DFT results

With r²SCAN+rVV10, we obtain for Sc2H2BrCl3 (P3m1) an E_above_hull of 3 meV per atom, a cohesive energy per atom of 4.12 eV atom⁻¹ and a mass per unit volume of 3.33 g/cm3. Calculations on K2RaTa2O7 (I4/mmm) with r2SCAN yield an E_above_hull of 0.0 meV per atom, a cohesive energy per atom of 6.18 eV atom⁻¹, a mass per unit volume of 7.20 g/cm3 and a spin-orbit-corrected formation energy per atom of -2.934 eV atom⁻¹. Calculations on H (P6_3/mmc) with r²SCAN+rVV10 yield an E_above_hull of 0.0 meV per atom, a cohesive energy per atom of 2.34 eV atom⁻¹ and a mass per unit volume of 0.13 g/cm3. In experiments on H2 (solid, P63/mmc), the cohesive energy is 2.25 eV per atom (heat of atomization at melting point) and the density is 86.71 kg/m³, or 0.08671 g/cm³ (13.957 K, normal hydrogen, at triple point). With r²SCAN+U, we obtain for Sr2VF7 (P21/c) an E_above_hull of 0.0 meV per atom and a mass per unit volume of 4.51 g/cm3. Calculations on SrSiF6 (R-3m) with r2SCAN yield an E_above_hull of 0.0 meV per atom, a cohesive energy per atom of 5.28 eV atom⁻¹ and a mass per unit volume of 4.10 g/cm3. With r²SCAN+rVV10, we obtain for NpLa2Cs3S6 (C2/m) an E_above_hull of 2 meV per atom, a cohesive energy per atom of 4.95 eV atom⁻¹, a mass per unit volume of 4.83 g/cm3 and a spin-orbit-corrected formation energy per atom of -2.089 eV atom⁻¹. With r²SCAN+U+rVV10, we obtain for In2Mn3F8 (C2/m) an E_above_hull of 88 meV per atom and a mass per unit volume of 3.91 g/cm3. Calculations on CaZn2(AsO4)2·4H2O (Pc) with r2SCAN yield an E_above_hull of 11 meV per atom, a cohesive energy per atom of 4.01 eV atom⁻¹ and a mass per unit volume of 3.19 g/cm3.